Computed values

compound, symmetry, theory, shortest Au–Si bond length [Å], shortest Sr–Au bond length [Å]
SrAu₃Si, I4mm, r2SCAN meta-GGA, 2.40, 3.35